Crystal, Symmetry, Theory, Net moment [μB/formula unit]
RbNbMo2S3, P21/m, GGA-PBE, 0.00
tetragonal In2Pb4Sn, I4/mmm, r2SCAN+rVV10, 0.00
monoclinic Ir9O, C2/m, r²SCAN, 0.00
MnP-type PtGe, Pnma, r²SCAN, 0.00